Crystal, Symmetry, Functional, States at the Fermi level [per eV per atom]
Sc2MgPt4Ga, R-3m, r²SCAN, 0.42
PtIn7GeO8, F-43m, r²SCAN, 0.19
Ti4Mn2In5, P2/m, r²SCAN, 0.53
Ru2TaGe, I4/mmm, r²SCAN, 0.42
CaCo4Sb12, Im-3, r²SCAN, 0.39
Sc4TaRh5, P4/mmm, r²SCAN, 0.54
Ba4InI2Br, P2/m, r2SCAN+rVV10, 0.36
MgPd2Cu, Fm-3m, r²SCAN, 0.17